DFT (r2SCAN) run on Hf6GeSb2 (space group P-62m) finished: interband ε2 (0.5 eV) = 35, interband ε2 (0.75 eV) = 37, interband ε2 (1 eV) = 31, interband ε2 (1.25 eV) = 29, interband ε2 (1.5 eV) = 35, interband ε2 (2 eV) = 30